According to PET-OMat-S (machine-learned potential), V4Mn2Ir5Ru in I4/mmm (remark: doubtful: the cell and its end members may not have kept one structure) has a mixing energy relative to V2MnRu3 and V2MnIr3 in the P4/mmm structure of -2.005 meV per atom.